Computed values

CaLaInGa [F-43m] was studied in DFT-r2SCAN, where its ε′(633 nm) equals -2.1 and its ε<sub>2</sub> at 633 nm equals 31.
Within DFT-r2SCAN, Sr<sub>2</sub>Ag<sub>6</sub>Zn [P-3m1] is found to have an ε′(633 nm) of -15 and an ε<sub>2</sub> at 633 nm of 11.
Bi2CoPd3O8 [P-1] was studied in r²SCAN+U, where its ε′(633 nm) equals 9.2 and its ε<sub>2</sub> at 633 nm equals 3.3.
Within DFT-r2SCAN, SrLaPd<sub>2</sub>P<sub>2</sub> [P6<sub>3</sub>/mmc] is found to have an ε′(633 nm) of 7.1 and an ε<sub>2</sub> at 633 nm of 15.
Cs<sub>2</sub>Tl<sub>2</sub>Te<sub>2</sub>Se [C2/m] was studied in r²SCAN+rVV10, where its ε′(633 nm) equals 4.2 and its ε<sub>2</sub> at 633 nm equals 3.8.
Within DFT-r2SCAN, CaPd<sub>8</sub> [I4/mmm] is found to have an ε′(633 nm) of -9.7 and an ε<sub>2</sub> at 633 nm of 18.
ordered Ba<sub>0.5</sub>Sr<sub>0.5</sub>Al<sub>2</sub> [Imm2] was studied in DFT-r2SCAN, where its ε′(633 nm) equals 7.0 and its ε<sub>2</sub> at 633 nm equals 30.
Within DFT-r2SCAN, Sr<sub>6</sub>Rh<sub>2</sub>Pd [P-31m] is found to have an ε′(633 nm) of -4.3 and an ε<sub>2</sub> at 633 nm of 9.5.
Within DFT-r2SCAN, DyNiZn [P-62m] is found to have an ε′(633 nm) of -4.2 and an ε<sub>2</sub> at 633 nm of 18.
Within DFT-r2SCAN, LaSc<sub>2</sub>Ir<sub>2</sub> [I4/mmm] is found to have an ε′(633 nm) of 1.6 and an ε<sub>2</sub> at 633 nm of 16.
Ca2Au3Ge2 [C2/m] was studied in DFT-r2SCAN, where its ε′(633 nm) equals -2.8 and its ε<sub>2</sub> at 633 nm equals 20.
Within DFT-r2SCAN, ordered CaIr<sub>2</sub>Sn<sub>0.5</sub>Ge<sub>1.5</sub> [P-4m2] is found to have an ε′(633 nm) of -5.4 and an ε<sub>2</sub> at 633 nm of 16.